Within r²SCAN, Ag3Zn (space group I4/mmm) is found to have a states at the Fermi level per eV per atom of its element (Ag 4d) of 0.040 and a states at the Fermi level per eV per atom of its element (Zn 3d) of 0.004.
Mg2Ge (space group P4/nmm) was studied in r²SCAN, where its field gradient Vzz (Ge) equals -3.00 ×10²¹ V/m², its field gradient's asymmetry (Ge) equals 0.00, its quadrupole coupling size (Ge) equals 14.2 MHz and its highest NQR line (Ge) equals 2.37 MHz.
N on O's site in YMo2SbO9 (space group C2/c) (site 8f at 0.19 0.41 0.92, in the growth that favours it most) was studied in r2SCAN with HSE06 band edges, where its formation energy with Fermi level at valence band top (charge +1) equals 2.46 eV, its formation energy with Fermi level at valence band top (charge 0) equals 3.17 eV and its formation energy with Fermi level at valence band top (charge -1) equals 4.86 eV.
TiAlSiN (space group P6_3mc) was studied in PBEsol+SOC (remark: doubtful: it includes the strain energy of another functional's geometry), where its formation energy equals -0.51 eV per atom.
Electrons in Sr3Lu4O9 (space group R3) was studied in r2SCAN+SOC, where its Seebeck coefficient at 600 K (doping 1e+18 per cm³) equals -475 μV/K, its Seebeck coefficient at 600 K (doping 1e+19 per cm³) equals -280 μV/K and its Seebeck coefficient at 600 K (doping 1e+20 per cm³) equals -112 μV/K.
Within r²SCAN, the Ti3SiC2/InAlP2(001) metal-semiconductor junction is found to have an interface energy of -0.86 J/m².
C18H30N4O8S2 (space group P-1) was studied in r2SCAN+rVV10 shifted to the HSE06 gap, where its refractive index at 589 nm (at 39° from b) equals 1.56, its refractive index at 589 nm (at 44° from a) equals 1.72 and its refractive index at 589 nm (at 34° from c) equals 1.84.
Within r²SCAN, Ir4LaGe2 (space group P4_2/mnm) is found to have a quadrupole coupling size (Ge) of 23.9 MHz and a highest NQR line (Ge) of 3.99 MHz.
InAuZr2 (space group Pmmm) was studied in r²SCAN, where its resistivity times mean free path along worst axis equals 23.3 ×10⁻¹⁶ Ω m².
Within HSE, NiMoGe (space group P-6m2) is found to have a lowest optical phonon at the zone centre (negative if imaginary) of 77.03 cm⁻¹.
Within r²SCAN, the Au_V defect in L10 IrV (on 1 of 16 sublattice sites) is found to have a density of states within about 0.4 eV of the Fermi level of 1.002 states/eV per atom.
WCu2O4 (space group I4_1/a) was studied in r²SCAN, where its formation energy equals -1.36 eV per atom.
Within PBE+U, K2CrO4 (space group Pnma) is found to have a calculated least direct gap of 2.97 eV.
Within r²SCAN, Zn2Sr2O2SeS (space group P3m1) is found to have a volume of 19.9 Å³ per atom.
AuCaSrSb (space group F-43m) was studied in WC (remark: doubtful), where its mean electron effective mass equals 0.33 electron masses.
The In_Gd^0 defect in InGdO3 (space group Pnma) (40-atom supercell) was studied in r²SCAN, where its net spin moment of the cell equals 49 μB and its largest spin moment on one atom equals 6.757 μB.